Computed values

1. niobium telluride Nb5Te2 (I4/mmm), (001) biaxial strain, ε = -2%: MS0 density of states within about 0.2 eV of the Fermi level 0.855 states/eV per atom
2. hafnium niobium nickel silicide HfNbNiSi3 (Amm2): DFT-LDA density of states within about 0.2 eV of the Fermi level 0.479 states/eV per atom
3. AgSbSn (Amm2): r²SCAN+SOC density of states within about 0.2 eV of the Fermi level 0.374 states/eV per atom, mean Fermi velocity 9.587 10⁵ m/s
4. lithium selenide LiSe8 (Cm): DFT (PBEsol) density of states within about 0.2 eV of the Fermi level 0.351 states/eV per atom